Task: estimate the PBE result for Na4BiSb3Se8 (R-3m).
Answer: cell volume V (hexagonal axes) 1275 Å³ and number of atoms in the cell 48

Task: estimate the PBEsol result for rhombohedral TiAlO3 (R-3, #148).
Answer: unit cell volume (hexagonal axes) 284.8 Å³, number of formula units Z 6 and volume per atom 9.493 Å³